Computed values

At the DFT-r2SCAN level, LaAgC (P4/nmm, no. 129) (at the lattice parameters of LaAgO) shows a density of electronic states g(E) within roughly 0.2 eV on either side of the Fermi level of 0.483 states/eV per atom.
At the DFT (LDA) level, Ir2AuZn3 (P4/mmm, no. 123) shows a density of electronic states g(E) within roughly 0.2 eV on either side of the Fermi level of 0.282 states/eV per atom.
According to optB88-vdW, a sheet of HfTa2Se6 (C2/m) (1 layer) has a density of electronic states g(E) within roughly 0.2 eV on either side of the Fermi level of 0.528 states/eV per atom.
According to DFT-HSE06, Pd5Au (C2/m, no. 12) has a density of electronic states g(E) within roughly 0.2 eV on either side of the Fermi level of 1.227 states/eV per atom.
According to AM05, UFeGa (P-62m) (+2.4% uniaxial strain along [0001]) has a density of electronic states g(E) within roughly 0.2 eV on either side of the Fermi level of 1.721 states/eV per atom, a spin polarisation in the vicinity of the Fermi level of 23.79 % and a highest spin magnetic moment among all atomic sites of 0.654 Bohr magnetons.
At the DFT-PBEsol level, Fe5Si2Ge (I4/mmm) shows a density of electronic states g(E) within roughly 0.2 eV on either side of the Fermi level of 0.554 states/eV per atom, a spin polarisation in the vicinity of the Fermi level of 61.54 % and a highest spin magnetic moment among all atomic sites of 2.434 Bohr magnetons.
At the DFT (LDA) level, Au2Al (P63/mmc, no. 194) shows a density of electronic states g(E) within roughly 0.2 eV on either side of the Fermi level of 0.238 states/eV per atom.
According to HISS, Sc5P4S (I4/mmm, no. 139) (at 3 GPa) has a density of electronic states g(E) within roughly 0.2 eV on either side of the Fermi level of 0.142 states/eV per atom.
According to DFT-HSE06, a (100)-oriented film of YMn2GeSi (approx. thickness 8 Å, Cr instead of the outermost Mn) has a density of electronic states g(E) within roughly 0.2 eV on either side of the Fermi level of 0.448 states/eV per atom, a spin polarisation in the vicinity of the Fermi level of 12.36 % and a highest spin magnetic moment among all atomic sites of 3.620 Bohr magnetons.
According to OFR2, Ga2AsTe (R-3m, no. 166) has a density of electronic states g(E) within roughly 0.2 eV on either side of the Fermi level of 0.295 states/eV per atom and a mean Fermi speed of 9.541 10⁵ m/s.
At the optB88-vdW level, WRu2Co (Pmm2) shows a density of electronic states g(E) within roughly 0.2 eV on either side of the Fermi level of 0.838 states/eV per atom.
According to DFT-HSE06, TaNi2Si2 (I4/mmm, no. 139) has a density of electronic states g(E) within roughly 0.2 eV on either side of the Fermi level of 0.261 states/eV per atom, a Hill shear modulus of 93.49 GPa, a Young's modulus (Voigt–Reuss–Hill average) of 245.7 GPa, a second-order elastic constant C11 of 299.9 GPa, a second-order elastic constant C12 of 178.7 GPa and a second-order elastic constant C13 of 171.8 GPa.